Calculated properties

When amorphous Al73La27 oxynitride with 17% N is calculated with r²SCAN+rVV10 (remark: a learned potential made the glass; this method failed its lab check; its conductivities tend to be low), the Allen-Feldman thermal conductivity at 100 K is 0.406 W m⁻¹ K⁻¹, the Allen-Feldman thermal conductivity at 150 K is 0.606 W m⁻¹ K⁻¹, the Allen-Feldman thermal conductivity at 200 K is 0.756 W m⁻¹ K⁻¹, the Allen-Feldman thermal conductivity at 250 K is 0.866 W m⁻¹ K⁻¹, the Allen-Feldman thermal conductivity at 400 K is 1.05 W m⁻¹ K⁻¹ and the Allen-Feldman thermal conductivity at 500 K is 1.11 W m⁻¹ K⁻¹.
We ran DFT (r2SCAN) on ordered LiIn0.5Ga0.5Se2 [I-4] and found that its mass density is 4.301 g cm⁻³, its average nearest-neighbor distance ⟨dNN⟩ is 2.472 angstrom, its length of lattice vector a is 5.930 angstrom, its length of lattice vector c is 11.29 angstrom and its average distance from the Li site to its 4 nearest neighbors is 2.552 angstrom.
When holes in SrCaMgAs2 [Cmc21] is calculated with r²SCAN + SOC, the maximum PF/τ at 600 K with a Seebeck coefficient of at least 100 μV/K in magnitude is 9.5 ×10¹⁰ W/(m K² s).
When hole transport in sillimanite (Al2SiO5) is calculated with HSE06 + SOC, the S (300 K, doping 1e+18 cm⁻³) is 722 μV/K, the S (300 K, doping 1e+19 cm⁻³) is 524 μV/K, the S (300 K, doping 1e+20 cm⁻³) is 327 μV/K and the S (300 K, doping 1e+21 cm⁻³) is 142 μV/K.
When Mg2MoPd9 [P4/mmm] is calculated with DFT (r2SCAN), the imaginary part of the interband dielectric function at 0.5 eV is 68, the imaginary part of the interband dielectric function at 0.75 eV is 65, the imaginary part of the interband dielectric function at 1 eV is 56, the imaginary part of the interband dielectric function at 1.25 eV is 42, the imaginary part of the interband dielectric function at 1.5 eV is 50 and the imaginary part of the interband dielectric function at 2 eV is 24.
When Sm3Co11B4 [P6/mmm] is calculated with DFT (r2SCAN), the μ_net without 4f moments is 10.17 μB per formula unit and the magnetisation excluding the 4f contribution is 0.55 T.
When H2HgF4 [C2/m] (at 3 GPa) is calculated with PBE0, the theoretical lowest direct band-gap energy E_dir is 5.247 eV.
We ran DFT (PBEsol) on the (010) surface of MgCd3S2Te2 [Cm] (4.3 Å film) and found that its E_vac − E_CBM is 3.5 eV.